We ran r²SCAN on Th2FeS5 (No. 15) and found that its Néel temperature is 143 K, its mean-field critical temperature is 217 K, its T_CW is -197 K, its magnon bandwidth is 32 meV, its speed of the fastest magnons is 17 km s⁻¹ and its minimum magnon velocity v_min is 8.4 km s⁻¹.

When BSCCO-2212 (Bi-2212) (No. 37) is calculated with r²SCAN, the Néel temperature is 242 K, the mean-field critical temperature is 420 K, the T_CW is -316 K, the magnon bandwidth is 581 meV and the speed of the fastest magnons is 170 km s⁻¹.

When TiMnSr2O6 (No. 123) is calculated with r²SCAN, the Néel temperature is 110 K, the mean-field critical temperature is 204 K, the T_CW is -228 K, the magnon bandwidth is 36 meV, the speed of the fastest magnons is 18 km s⁻¹ and the minimum magnon velocity v_min is 9.8 km s⁻¹.

When BaFeO3 (Cmcm) is calculated with r²SCAN+U, the Néel temperature is 31 K, the mean-field critical temperature is 421 K and the T_CW is -446 K. When BaFeO3 (cubic perovskite, Pm-3m) is measured, the Néel temperature is 111 K (spin-spiral antiferromagnetic order).

When Al2VHf (No. 123) is calculated with r²SCAN, the Néel temperature is 627 K, the mean-field critical temperature is 744 K, the magnon bandwidth is 354 meV and the speed of the fastest magnons is 130 km s⁻¹.

We ran r²SCAN+U on CoLaB3O7 (No. 67) and found that its Néel temperature is 13 K, its mean-field critical temperature is 18 K, its T_CW is -20 K, its magnon bandwidth is 3.3 meV, its speed of the fastest magnons is 2.3 km s⁻¹ and its minimum magnon velocity v_min is 0.72 km s⁻¹.

When NiCu2O2 (No. 15) is calculated with r²SCAN, the Néel temperature is 38 K, the mean-field critical temperature is 72 K, the T_CW is 48 K, the magnon bandwidth is 35 meV, the speed of the fastest magnons is 2.9 km s⁻¹ and the minimum magnon velocity v_min is 1.5 km s⁻¹.

When V4O5F7 (No. 1) is calculated with r²SCAN+U, the Néel temperature is 37 K, the mean-field critical temperature is 188 K, the T_CW is 155 K, the magnon bandwidth is 200 meV and the speed of the fastest magnons is 5.2 km s⁻¹.

When Mg6NiFeO8 (Pmmm) is calculated with r²SCAN, the Néel temperature is 417 K, the mean-field critical temperature is 586 K, the T_CW is -490 K, the magnon bandwidth is 189 meV and the speed of the fastest magnons is 36 km s⁻¹.

When Al9Ti2Y3 (No. 71) is calculated with r²SCAN, the Néel temperature is 126 K, the mean-field critical temperature is 301 K and the magnon bandwidth is 148 meV.

We ran r²SCAN on NbP4O12 (No. 15) and found that its Néel temperature is 1.5 K, its mean-field critical temperature is 2.7 K, its T_CW is -1.2 K, its magnon bandwidth is 1.9 meV, its speed of the fastest magnons is 0.92 km s⁻¹ and its minimum magnon velocity v_min is 0.25 km s⁻¹.

When Pd3Cu2O8 (No. 12) is calculated with r²SCAN, the Néel temperature is 79 K, the mean-field critical temperature is 190 K, the T_CW is -167 K and the minimum magnon velocity v_min is 9.0 km s⁻¹.